Simulation summary

| Crystal | Space group | Functional | Result |
|---|---|---|---|
| GaIn3N3As | P3m1 | GGA-PBEsol | cell volume 135.4 Å³; number of formula units Z 1 |
| Sc$_{2}$O$_{2}$S | #194 | r2SCAN+rVV10 | conventional cell volume (Z = 2) 134.2 Å³ |